First-principles data

[r2SCAN+rVV10] Sr2Bi3 [Immm] (remark: metallic, and in good metals electrons carry most of the heat): bulk over shear modulus = 2.03, longitudinal sound speed = 2.93 km/s, transverse sound speed = 1.60 km/s, mean sound speed = 1.78 km/s, Debye temperature = 162 K, minimum lattice thermal conductivity = 0.32 W/(m K)